Simulation summary

## 1T-Li2MnO2, T/K = 300
r2SCAN+U results
lattice thermal conductivity: 7.3 W/(m K)
isotopically pure lattice thermal conductivity: 7.3 W/(m K)
lattice thermal conductivity in 100 nm grains: 5.3 W/(m K)
lattice thermal diffusivity: 2.1 mm²/s
isochoric heat capacity: 3.41 MJ/(m³ K)
heat capacity weighted anharmonic linewidth percent of frequency: 3.7